DFT results

| formula | space group | case | functional | remark | result |
|---|---|---|---|---|---|
| ordered Hf2.5Zr0.5N2 | C2/m | - | r²SCAN | metallic, and in good metals electrons carry most of the heat | bulk/shear modulus ratio 1.94; longitudinal speed of sound 5.38 km s⁻¹; shear-wave speed c_s 2.97 km s⁻¹; average acoustic velocity 3.31 km s⁻¹; characteristic Debye temperature Θ 409 K; glass limit of κ_lat 1.1 W/m-K |
| In2Ga3PAs4 | Imm2 | (100) surface, 8.2 Å film | r²SCAN | - | γ_surf 0.64 J m-2 |